CaPd5In2 in I4/mmm
functional: r2SCAN meta-GGA
states at the Fermi level: 0.36 per eV per atom

alpha-Si$_3$N$_4$ in #159, evaluated at temperature T = 300 K
functional: r2SCAN meta-GGA
frequency below which heat is carried (50%): 125 cm-1
frequency below which heat is carried (90%): 253 cm-1